Simulation summary

With revTPSS, we obtain for scandium orthoarsenate (Cmcm) (remark: doubtful: it includes the strain energy of another functional's geometry) a formation energy of -2.20 eV/atom.
With r2SCAN meta-GGA, we obtain for Bi2MgHfO6 (R3) (at 300 K) a lattice thermal conductivity of 2.5 W/(m K), an isotopically pure lattice thermal conductivity of 2.5 W/(m K), a lattice thermal conductivity in 100 nm grains of 1.8 W/(m K), a lattice thermal diffusivity of 1.0 mm²/s, an isochoric heat capacity of 2.50 MJ/(m³ K) and a heat capacity weighted anharmonic linewidth percent of frequency of 5.0.
With r2SCAN meta-GGA, we obtain for Rb2Hf3OF12 (R-3m) a field gradient Vzz (Hf) of -17.9 ×10²¹ V/m², a field gradient's asymmetry (Hf) of 0.65, a quadrupole coupling size (Hf) of 1457 MHz, a highest NQR line (Hf) of 298 MHz, a field gradient Vzz (O) of -0.30 ×10²¹ V/m² and a field gradient's asymmetry (O) of 0.00.
Calculations on C₈H₁₈Cl₂N₂PtS₂ (P1̄) with r2SCAN+rVV10 yield a formation energy of -0.22 eV/atom.
Calculations on electrons as charge carriers in GaSrAsO (P6₃mc) with HSE06 + SOC yield a highest power factor over relaxation time (with a coefficient of at least 100 microvolt per K, 300 K) of 7.1 ×10¹⁰ W/(m K² s), a highest power factor over relaxation time (with a coefficient of at least 100 microvolt per K, 600 K) of 27 ×10¹⁰ W/(m K² s) and a highest power factor over relaxation time (with a coefficient of at least 100 microvolt per K, 900 K) of 89 ×10¹⁰ W/(m K² s).
Calculations on ZnMoNb₂ (P4/mmm) with HSE06 hybrid DFT (remark: doubtful) yield a mean Fermi velocity of 5.078 10⁵ m/s.
With r2SCAN meta-GGA, we obtain for ZnSc₃C₂ (P6₃/mmc) an elastic constant (C11) of 190 GPa, an elastic constant (C12) of 70.6 GPa, an elastic constant (C13) of 52.4 GPa, an elastic constant (C33) of 79.4 GPa and an elastic constant (C44) of 1.0 GPa.
Calculations on CaNi4As2 (R-3m) with r2SCAN meta-GGA yield an interband ε2 (0.5 eV) of 45, an interband ε2 (0.75 eV) of 38, an interband ε2 (1 eV) of 36, an interband ε2 (1.25 eV) of 21, an interband ε2 (1.5 eV) of 18 and an interband ε2 (2 eV) of 13.
With r2SCAN+U, we obtain for a (001)-oriented ferric niobate surface (C2/m) (terminated by O over O and FeO, from the bulk band edges) a surface ionization energy of 7.01 eV.
With r2SCAN meta-GGA, we obtain for Al₂Pd₂MgLi (P3̄m1) a unscreened plasma energy of free electrons of 5.99 eV, a least unscreened plasma energy over polarisations of 5.79 eV, a lowest plasmon of 2.46 eV, a width of clear window above plasmon of 0.00 eV, a plasmonic quality −ε1/ε2 at 633 nm of 1.4 and a sunlight absorbed by an opaque piece of 34 %.
Calculations on Hg2SnGeAs4 (I-4) with DFT (PBEsol) yield a formation energy of 0.02 eV/atom.
Calculations on a (100)-oriented Cu₁₃Pt₂ surface (P1̄) (10.6 Å thick layer) with HSE06 hybrid DFT (remark: doubtful: it includes the strain energy of another functional's geometry) yield a surface energy of 1.53 J/m2.